Simulation summary

Formula; Space group; Theory; Remark; Result
KHgAuS2; P2/c; r2SCAN+rVV10; -; "conventional cell volume 256.6 Å³; number of formula units Z 2"
CoPtB; No. 69; PET-OMat-S (machine-learned potential); doubtful: it relaxed to a cell whose proportions differ from the given one's by over 8%; "conventional cell volume (24 atoms) 260.9 Å³; volume per atom 10.87 Å³"
Rb2HgF5; No. 123; PET-MAD-S 1.6 (machine-learned potential); -; "conventional cell volume 167.5 Å³; number of atoms in the cell 8"
TaMoSe2S2; No. 187; DFT-r2SCAN; -; "conventional cell volume 126.1 Å³; number of atoms in the cell 6; volume per atom 21.01 Å³"
CsErMnCl6; No. 149; r2SCAN+U+rVV10; -; "conventional cell volume 296.8 Å³; number of formula units Z 1; volume per atom 32.98 Å³"
IrTcF8; C2/c; DFT-r2SCAN; -; "conventional cell volume 515.6 Å³; number of atoms in the cell 40; volume per atom 12.89 Å³"
Nd2NiO4; No. 139; SevenNet-0 (machine-learned potential); -; "conventional cell volume 192.6 Å³; number of atoms in the cell 14"
BeCu2SiSe4; No. 25; DFT-r2SCAN; -; "conventional cell volume (8 atoms) 158.7 Å³; volume per atom 19.83 Å³"
Ru4HfNbSi4; No. 123; DFT-r2SCAN; -; conventional cell volume (10 atoms) 151.3 Å³
TaIrZn; No. 44; DFT-HSE06; -; "conventional cell volume 90.78 Å³; number of formula units Z 2; volume per atom 15.13 Å³"
BaGeF4; C2/m; r2SCAN+rVV10; -; "conventional cell volume 387.6 Å³; number of formula units Z 4"
Rb3Ce2CrS6; No. 12; r2SCAN+rVV10; -; conventional cell volume (24 atoms) 644.6 Å³